DFT results

## I4MgNi [P2/m, No. 10]
r2SCAN+U+rVV10 results
monolayer electron affinity: 4.44 eV
monolayer thickness excluding van der Waals radii: 3.29 angstrom
layer strain upon isolation from the bulk: 0.0 %
bulk layer spacing d: 6.77 angstrom
min. interlayer contact length: 4.24 angstrom

## Se2W [P-6m2, No. 187]
r2SCAN+rVV10 results
monolayer electron affinity: 3.65 eV
monolayer thickness excluding van der Waals radii: 3.33 angstrom
layer strain upon isolation from the bulk: 0.0 %
bulk layer spacing d: 6.78 angstrom
min. interlayer contact length: 3.76 angstrom

## MnRe2O8 [C2/m]
r2SCAN+U+rVV10 results
monolayer electron affinity: 4.68 eV
monolayer thickness excluding van der Waals radii: 6.72 angstrom
bulk layer spacing d: 5.39 angstrom
min. interlayer contact length: 2.86 angstrom

## Bi2S4Sn [R-3m, No. 166]
r2SCAN+rVV10 results
monolayer electron affinity: 5.19 eV
monolayer thickness excluding van der Waals radii: 9.99 angstrom
layer strain upon isolation from the bulk: -0.2 %
bulk layer spacing d: 12.71 angstrom
min. interlayer contact length: 3.61 angstrom

## HfP2Se6 [R3, No. 146]
r2SCAN+rVV10 results
monolayer electron affinity: 4.14 eV
monolayer thickness excluding van der Waals radii: 3.47 angstrom
layer strain upon isolation from the bulk: 0.4 %
bulk layer spacing d: 6.71 angstrom
min. interlayer contact length: 3.84 angstrom

## F6HfMn [C2/m, No. 12]
r2SCAN+U+rVV10 results
monolayer electron affinity: 2.62 eV
net moment μ_net of the free-standing layer: 5 μB per formula unit
monolayer thickness excluding van der Waals radii: 2.59 angstrom
bulk layer spacing d: 4.10 angstrom
min. interlayer contact length: 2.81 angstrom

## Bi2Ge2Te5 [P-3m1, No. 164]
r2SCAN+rVV10 results
monolayer electron affinity: 4.63 eV
monolayer thickness excluding van der Waals radii: 14.97 angstrom
layer strain upon isolation from the bulk: -0.4 %
bulk layer spacing d: 17.89 angstrom
min. interlayer contact length: 3.88 angstrom